Simulation summary

| Compound | Symmetry | Functional | Remark | Magnetic moment [μB per formula unit] |
|---|---|---|---|---|
| Al2 Fe1 Mn1 | Cmcm, orthorhombic | DFT-HSE06 | another spin order may be lower | 5.71 |
| ilmenite-type cobalt titanium trioxide | - | SCAN+rVV10 | other calculations of this phase find no net moment | 3.0 |
| Rb2PtAs2 | Cmcm | r2SCAN+rVV10 | - | 0.00 |
| Cu3 Si1 Ti2 | P63/mmc, hexagonal | DFT (LDA) | - | 0.00 |
| Sr2Ca2Fe6Ru2GeSi7 | P4mm | DFT-r2SCAN | the magnetic order is undecided | 0.04 |
| O4 Sr2 Th1 | I4/mmm, tetragonal | r2SCAN+rVV10 | - | 0.00 |
| Cd4TiO2F8 | P4/nmm | HSE06+D3 | - | 0.00 |
| In1 Zn1 | P63/mmc, hexagonal | DFT-r2SCAN | - | 0.00 |
| RbNpSn2Br8 | P2/m | r2SCAN+rVV10 | - | 4.00 |
| Al2 Mn1 Ru3 | P4/mmm, tetragonal | SCAN | not the ground state | 2.30 |
| Ge4 S1 Th5 | I4/m, tetragonal | DFT-r2SCAN | - | 0.00 |
| Cs3Bi2NpS6 | C2/m | r2SCAN+rVV10 | - | 0.00 |
| As1 Be3 Co4 | Cmmm, orthorhombic | DFT-r2SCAN | - | 0.00 |
| MnGe3SSe3 | Cm | LMBJ | not the ground state | 5.00 |
| H13 Sr2 Ta4 | F-43m, cubic | DFT-r2SCAN | - | 0.00 |
| Mn2 Ni9 Sn1 | P-3m1, trigonal | PBEsol+SOC | another spin order may be lower | 9.58 |